{"formula": "CuCoGeS4", "sg": "No. 74", "xc": "r²SCAN", "electron mass parallel to the b-axis [m0]": 0.40, "electron effective mass me* along the c direction [m0]": 0.42, "electron mass parallel to the a-axis [m0]": 0.62}
{"formula": "ZrNb2Mo2", "sg": "No. 63", "xc": "r²SCAN", "electric field gradient (EFG) Vzz at zirconium nuclei [×10²¹ V/m²]": -3.49, "EFG asymmetry parameter η at the Zr site": 0.31, "magnitude of CQ(Zr) [MHz]": 14.9, "highest zero-field quadrupole resonance frequency of the Zr nuclei [MHz]": 4.38}